Computed values

KO₃Br in #160, +1.2% biaxial strain parallel to (0001)
functional: vdW-DF-cx
strain energy per atom: 0.658 meV/atom
mean in-plane stress (negative in compression): 0.592 GPa

Y₂PCl₃ in #123, -1.5% biaxial strain parallel to (100)
functional: GGA-PBEsol
strain energy per atom: 6.871 meV/atom
mean in-plane stress (negative in compression): -2.793 GPa

cubic K₃Bi in #225, under uniaxial strain of +2% in the [110] direction
functional: GGA-PBEsol
strain energy per atom: 0.719 meV/atom
longitudinal stress in uniaxial tension (+) or compression (−): 0.308 GPa

B1 ZrC, +3% [110] uniaxial strain, lateral dimensions fixed
functional: MACE-MPA-0 (machine-learned potential)
strain energy per atom: 17.51 meV/atom
longitudinal stress in uniaxial tension (+) or compression (−): 13.33 GPa

C in #166, +2.4% biaxial strain parallel to (0001), zero out-of-plane strain
functional: GFN1-xTB (tight binding)
strain energy per atom: 43.02 meV/atom
mean in-plane stress (negative in compression): 31.44 GPa

Al₅NP₄ in #44, under uniaxial strain of -0.8% in the [010] direction
functional: PET-OMAD-S (machine-learned potential)
strain energy per atom: 0.512 meV/atom
longitudinal stress in uniaxial tension (+) or compression (−): -1.138 GPa

Nb, +1.5% biaxial strain parallel to (001), zero out-of-plane strain
functional: GFN1-xTB (tight binding)
strain energy per atom: 6.648 meV/atom
mean in-plane stress (negative in compression): 2.993 GPa

ordered Ga₀.₅Al₀.₅N in #123, under uniaxial strain of +1.5% in the [110] direction
functional: revPBE+D3(BJ)
strain energy per atom: 1.927 meV/atom
longitudinal stress in uniaxial tension (+) or compression (−): 4.583 GPa